When NiHf2S4 in C2/m is calculated with DFT (r2SCAN), the cell volume V (28 atoms) is 529.8 Å³. When LuOI in P4/nmm is calculated with r2SCAN+rVV10, the cell volume V (Z = 2) is 135.2 Å³. We ran AM05 on In4Co4BiSb3 in P-43m and found that its cell volume V (12 atoms) is 232.9 Å³ and its volume per atom is 19.41 Å³. When epsilon-GaTe is calculated with PBE+D3, the cell volume V (8 atoms) is 250.4 Å³. We ran AM05 on InGa2Al3As6 in P3m1 and found that its cell volume V (12 atoms) is 290.6 Å³ and its volume per atom is 24.22 Å³. When Y2Ge in R-3 is calculated with DFT (r2SCAN), the cell volume V (hexagonal axes, 216 atoms) is 5646 Å³. When NaBiTi2O6 in R3 is calculated with hybrid DFT (HSE06), the cell volume V (hexagonal axes, 30 atoms) is 351.4 Å³. We ran DFT (PBEsol) on ZnGeAs2 in Ama2 and found that its cell volume V is 720.8 Å³ and its number of atoms in the cell is 32. When Zn2GeSe4 in I-42d is calculated with DFT (r2SCAN), the cell volume V (28 atoms) is 666.6 Å³ and the volume per atom is 23.81 Å³. We ran r2SCAN+rVV10 on Ca2As in I4/mmm and found that its cell volume V (12 atoms) is 323.2 Å³ and its volume per atom is 26.93 Å³. When L12 Fe3Ga in Pm-3m is calculated with DFT (r2SCAN), the cell volume V (4 atoms) is 48.28 Å³. When LuCo3B2 in P6/mmm is calculated with DFT-LDA, the cell volume V is 60.18 Å³ and the number of atoms in the cell is 6.